Simulation summary

compound & symmetry & system & experiment & functional & remark & result \\
\hline
Si$_{2}$Te & #63 & at 600 kelvin & - & r²SCAN+rVV10 & - & phonon thermal conductivity 6.7 W/m·K; k$_{L}$ (no isotope scattering) 6.9 W/m·K; κ$_{L}$ at 100 nm grain size 5.3 W/m·K; phonon thermal diffusivity D$_{ph}$ 4.4 mm²/s; volumetric heat capacity at constant volume 1.54 MJ/(m³ K); heat-capacity-weighted relative anharmonic linewidth (% of phonon frequency) 1.7 \\
V11Ir & Immm & - & - & r2SCAN meta-GGA & - & DOS(E$_{F}$) (with SOC) 1.16 per eV per atom; spin-orbit-corrected cohesive energy E$_{coh}$ 4.99 eV per atom \\
BaPdRuSiGe & #21 & SL with (m, n) = (2, 2) & - & r2SCAN meta-GGA & - & D$_{calc}$ 6.926 g/cm³; average nearest-neighbor distance 2.613 Å; unit-cell parameter a 5.884 Å; b-axis length 12.34 Å; cell length c 11.77 Å; mean nearest-neighbour (NN) distance of germanium for a coordination number of 4 2.460 Å \\
Ba$_{2}$TiSnO$_{6}$ & #123 & ordering with P4/mmm symmetry, 67% of pairs unlike & - & r²SCAN0 & - & calculated band-gap energy 5.21 eV \\
SrBiGaO4 & Cmcm & electrons & - & r²SCAN + spin-orbit coupling & - & maximum PF/τ at 300 K 3.6 ×10¹⁰ W/(m K² s); maximum PF/τ at 600 K 10 ×10¹⁰ W/(m K² s); maximum PF/τ at 900 K 20 ×10¹⁰ W/(m K² s) \\
Mn5Si3-type Zr$_{5}$Si$_{3}$ & - & neutral missing silicon atom (VSi), Si-rich limit & - & r2SCAN meta-GGA & - & defect formation enthalpy ΔH$_{f}$ 4.11 eV \\
LaCuSeS & #14 & - & - & r2SCAN meta-GGA & - & energy offset between the first and second valence bands 0.05 eV \\
HfCuGe & #139 & - & - & r²SCAN, from the Fermi surface & - & ⟨ω$_{p}$⟩ 4.39 eV \\
SrAuNi$_{4}$ & #187 & - & - & OFR2 & - & DOS near E$_{F}$ (about ±0.2 eV) 0.888 states/eV per atom; spin polarization around the Fermi energy -63.10 %; largest on-site spin moment 0.525 Bohr magnetons \\
Cd$_{2}$Hg$_{3}$Se$_{2}$Te$_{3}$ & #8 & neutral selenium on the tellurium site (SeTe) (next to 1 Cd and 3 Hg), 30-atom simulation cell, with respect to the elemental phases & - & rSCAN & doubtful: it includes the strain energy of another functional's geometry & defect formation enthalpy ΔH$_{f}$ -0.20 eV \\
zinc monoselenide (ZnSe) & - & chlorine–nitrogen complex (ClSe–NSe) & - & HSE06 hybrid DFT & - & E$_{b}$ (Cl$_{\mathrm{Se}}$ (q = +1) + N$_{\mathrm{Se}}$ (q = -1) -> (Cl$_{\mathrm{Se}}$-N$_{\mathrm{Se}}$) (q = 0), > 0 is attractive) 0.49 eV \\
PdSi$_{2}$ & #58 & - & - & r2SCAN meta-GGA & - & D$_{calc}$ 5.685 g/cm³; average nearest-neighbor distance 2.399 Å; unit-cell parameter a 5.762 Å; b-axis length 5.963 Å; cell length c 2.764 Å; ⟨d$_{NN}$⟩ (Pd site, 8-fold coordination) 2.546 Å \\
TiV$_{2}$Ru$_{5}$B$_{2}$ & #127 & - & - & r2SCAN meta-GGA & - & formation enthalpy -0.47 eV per atom \\
YbV(AsO$_{4}$)$_{2}$ & #12 & - & - & r²SCAN+U & - & saturation magnetization 0.077 T; spin polarization P at the Fermi energy 100 % \\
alpha-diiron trioxide & - & - & longitudinal speed of sound 7.91 km/s (298 K), transverse speed of sound 4.16 km/s (isotropic average), Debye temperature 641 K (hematite, polycrystal, 298 K, from elastic constants) & r²SCAN+U & - & Pugh's ductility index (B/G) 2.32; longitudinal speed of sound 8.05 km s⁻¹; transverse elastic wave velocity v$_{t}$ 4.21 km s⁻¹; mean acoustic wave velocity 4.71 km s⁻¹; Debye temp. 648 K; minimum lattice contribution to the thermal conductivity 2.0 W/m·K \\
Ti12CoZn3 & P4/mmm & - & - & r2SCAN meta-GGA & - & net magnetic moment μ 0.10 Bohr magnetons per atom \\
MnZr(AsO$_{4}$)$_{2}$ & #119 & - & - & r²SCAN+U & - & mean Mn on-site force constant 126 N/m; mean Zr on-site force constant 324 N/m; mean As on-site force constant 784 N/m; mean O on-site force constant 270 N/m \\
L21 Ni$_{2}$MnGe & - & - & - & r2SCAN meta-GGA & - & net magnetic moment μ 1.08 Bohr magnetons per atom \\
Ba$_{2}$AcNpO$_{6}$ & #14 & - & - & r2SCAN meta-GGA & - & energy above hull (E$_{hull}$) 6 meV per atom; cohesive energy 6.25 eV per atom; D$_{calc}$ 7.66 g/cm³; spin-orbit-corrected formation energy per atom -3.368 eV per atom \\
chalcopyrite-type zinc tin antimonide & - & uniaxially strained by -3% along [110], zero transverse strain & - & GGA-PBEsol & - & lowest zone-centre optic mode frequency (negative when imaginary) 39.15 1/cm \\
La$_{3}$NiAu & #12 & - & - & r2SCAN meta-GGA & - & net spin moment with SOC 0.61 μB per formula unit \\
monoclinic samarium oxymolybdate & - & - & - & r2SCAN meta-GGA & - & ⟨V$_{Bader}$⟩(Sm) 15.0 Å3; ⟨V$_{Bader}$⟩(Mo) 9.4 Å3; ⟨V$_{Bader}$⟩(O) 13.7 Å3 \\
BeZnSn$_{2}$As$_{4}$(100) surface & #121 & t$_{film}$ = 8.7 Å & - & r2SCAN meta-GGA & - & WF 4.56 eV \\
LaCoRuO$_{6}$ & #149 & - & - & r²SCAN+U & - & D$_{calc}$ 5.81 g/cm³ \\
CuAlTeSe & #9 & iron incorporated on the copper sublattice (FeCu) & - & r²SCAN with HSE06 band edges & - & 0–0 transition energy for electron capture starting from charge state +1 1.24 eV; reorganization energy for electron capture by the q = +1 defect 0.13 eV; mean phonon energy ħω for electron capture at q = +1 31 meV; lower bound on the Huang–Rhys factor S for electron capture in charge state +1 4.2; classical energy barrier to non-radiative electron capture by the defect in charge state +1 2.38 eV; emission maximum assuming radiative electron capture by a center of charge +1 1.11 eV \\
NaBH4 & P42/nmc & - & NaBH4 (cubic, Fm-3m): density 1.074 g/cm³ (293 K) & r2SCAN meta-GGA & - & energy above hull (E$_{hull}$) 0.0 meV per atom; cohesive energy 3.15 eV per atom; D$_{calc}$ 1.17 g/cm³ \\
MgZnO$_{2}$ & #122 & - & Mg0.5Zn0.5O (alloy): band gap 4.5 eV (film) & r²SCAN + spin-orbit coupling & - & band gap E$_{g}$ including spin-orbit coupling (r2SCAN) 2.57 eV \\
LaCdSi & #194 & - & - & WC & - & DOS near E$_{F}$ (about ±0.2 eV) 0.832 states/eV per atom \\
Ho$_{2}$CuGe$_{6}$ & #38 & - & - & r2SCAN meta-GGA & - & D$_{calc}$ 8.00 g/cm³ \\
Bi$_{3}$InSn$_{2}$Se$_{8}$ & #12 & free carriers (electrons) & - & r²SCAN + spin-orbit coupling & The undoped crystal's own electrons and holes change the coefficient by 10 μV/K or more up to 10¹⁹ per cm³ at 300 K, up to 10¹⁹ at 600 K and up to 10²⁰ at 900 K, and the second set's often at heavier doping and lower temperature too. Those values hang on the gap, and on giving electrons and holes the same relaxation time. r2SCAN usually makes a gap too narrow. HSE06 gives these bands a gap of 0.08 eV & thermoelectric power (TEP) at 900 K with doping of 1e+18 per cubic centimetre -56 μV/K; thermoelectric power (TEP) at 900 K with doping of 1e+19 per cubic centimetre -60 μV/K; thermoelectric power (TEP) at 900 K with doping of 1e+20 per cubic centimetre -72 μV/K \\
ZrNBr/SnS heterobilayer & - & - & - & r²SCAN+rVV10 with HSE06 band edges & this method failed a lab check: barrier for holes & VBO (SnS relative to ZrNBr) 1.94 eV \\
LaYIr & #12 & - & - & r2SCAN meta-GGA & - & nearest-neighbour bond length d(La–Ir) 2.64 Å; nearest-neighbour bond length d(Y–Ir) 2.85 Å \\